{"compound": "amorphous SiO2/largely crystalline HfO2 with a layer of Sr oxide at 3.6×10¹⁴ cations/cm²", "method": "r2SCAN with HSE06's opening", "remark": "a learned potential made the glass; this method failed its lab check", "calculated energy gap of the slab [eV]": 4.962}
{"compound": "RbLiPm2Se4", "space_group": "Cmcm, orthorhombic", "method": "r2SCAN+rVV10", "shortest Li–Se distance [angstrom]": 2.49, "shortest Pm–Se distance [angstrom]": 2.91, "shortest Rb–Se distance [angstrom]": 3.38}
{"compound": "B2 LuPd", "method": "DFT (r2SCAN)", "Lu 5d PDOS per atom integrated over occupied states": 2.0, "occupied Lu 5d band center relative to the Fermi level [eV]": -2.71, "Lu 4f PDOS per atom integrated over occupied states": 14, "occupied Lu 4f band center relative to the Fermi level [eV]": -5.19, "Pd 4d PDOS per atom integrated over occupied states": 9.2, "occupied Pd 4d band center relative to the Fermi level [eV]": -3.59}
{"compound": "TiNb2C2", "space_group": "C2/c, monoclinic", "method": "DFT (r2SCAN)", "EFG Vzz (Ti) [×10²¹ V/m²]": -2.91, "quadrupole asymmetry parameter for titanium": 0.73, "magnitude of e²qQ/h at the Ti site [MHz]": 17.4, "highest ν_NQR(Ti) [MHz]": 3.51, "EFG Vzz (C) [×10²¹ V/m²]": -0.28, "quadrupole asymmetry parameter for carbon": 0.37}
{"compound": "SrSn4Se5", "space_group": "Immm", "method": "DFT (r2SCAN)", "cell length a [angstrom]": 4.303, "length of lattice vector b [angstrom]": 6.077, "unit cell dimension c [angstrom]": 21.55, "density [g/cm^3]": 5.642, "nearest-neighbor distance averaged over all atoms [angstrom]": 3.017, "shortest bond length from Sr to its first coordination sphere [angstrom]": 3.039}
{"compound": "CsPaIrO6", "space_group": "Imma", "method": "DFT (r2SCAN)", "Bader partial charge averaged over Cs sites [e]": 0.91, "Bader partial charge averaged over Pa sites [e]": 2.99, "Bader partial charge averaged over Ir sites [e]": 2.39, "Bader partial charge averaged over O sites [e]": -1.05}
{"compound": "CdGaSbS", "space_group": "R3m", "system": "Ga vacancy, in the growth that favours it most", "method": "r2SCAN+rVV10 with HSE06 band edges", "remark": "further charges may be stable", "formation energy with the Fermi level at midgap [eV]": 1.83}
{"compound": "Cs2TlWCl6", "space_group": "Fm-3m, cubic", "method": "r2SCAN+U+rVV10", "abs(m_spin) on W (SOC) [μ_B]": 1.87}
{"compound": "SrV2F6", "space_group": "P-31m, trigonal", "method": "r2SCAN + spin-orbit coupling", "m_orb(V) for M ∥ c [μ_B]": -0.026, "orbital magnetic moment of vanadium with spins along [1 −1 0] [μ_B]": -0.025}
{"compound": "LaScGe2O7", "space_group": "C2, monoclinic", "method": "r2SCAN shifted to the HSE06 gap", "refractive index (589 nm, 12° from c)": 1.82, "refractive index n along [010] at λ = 589 nm": 1.86, "index of refraction at 589 nm along a principal axis tilted 22° from a": 1.88}
{"compound": "C12H8CdN4O2", "space_group": "P21/c, monoclinic", "method": "r2SCAN+rVV10", "ΔE_hull [meV per atom]": 232, "cohesive energy Ec [eV per atom]": 5.20, "density [g/cm^3]": 2.02}
{"compound": "Rh3TeBr7", "space_group": "P3m1, trigonal", "method": "r2SCAN+rVV10 shifted to the HSE06 gap", "calculated offset of the absorption onset above the band gap [eV]": 0.10, "direct-transition absorption onset at α = 10 × 10⁴ cm⁻¹ [eV]": 2.42, "direct optical absorption coefficient α at λ = 589 nm [per μm]": 0.00, "ideal solar cell efficiency for a 0.5 μm thick absorber with direct absorption only [%]": 17.7}